Computed values

| Compound | Space group | Method | Free-carrier plasma frequency [eV] | RMS Fermi velocity [×10⁵ m/s] | Resistivity–mean free path product (ρλ) [×10⁻¹⁶ Ω m²] | ħω_p,min [eV] | max. plasma freq. [eV] | Resistivity–mean free path product along the best axis [×10⁻¹⁶ Ω m²] |
|---|---|---|---|---|---|---|---|---|
| ZnLaSr2 | P4mm | r2SCAN | 1.64 | 3.27 | 67.1 | 1.14 | 1.84 | 54.0 |
| Sn2PbLi8 | R-3m | r2SCAN | 4.14 | 8.06 | 23.7 | 2.92 | 4.63 | 19.4 |
| ScY3 | P-6m2 | r2SCAN | 2.62 | 3.30 | 24.8 | 2.54 | 2.66 | 24.2 |
| CuPt6Pd5 | Immm | r2SCAN | 4.89 | 3.04 | 7.35 | 4.56 | 5.27 | 6.40 |
| Cs2Cu5Se4 | Cmcm | r2SCAN | 1.64 | 2.47 | 50.2 | 0.32 | 2.73 | 19.4 |
| Ca6P3O | Cmc21 | r²SCAN+rVV10 | 1.54 | 2.73 | 62.8 | 1.08 | 2.05 | 38.5 |
| In3Ag2Mg4 | P-1 | r2SCAN | 6.82 | 10.4 | 11.8 | 6.19 | 7.32 | 10.7 |
| Al3Pt4NiY2 | P-4m2 | r2SCAN | 3.91 | 4.58 | 15.4 | 2.93 | 4.32 | 12.9 |
| CuAgOS | P21/m | r2SCAN | 3.40 | 3.61 | 18.2 | 2.15 | 4.42 | 12.9 |
| Sn3Th5 | P63/mcm | r2SCAN | 2.76 | 3.91 | 27.6 | 2.35 | 3.43 | 19.7 |
| Sc4CaS6 | Cmcm | r2SCAN | 2.69 | 3.76 | 27.6 | 0.66 | 3.53 | 16.9 |
| CuAgTl2F8 | P-1 | r²SCAN+U | 1.82 | 4.11 | 64.4 | 0.85 | 2.32 | 40.8 |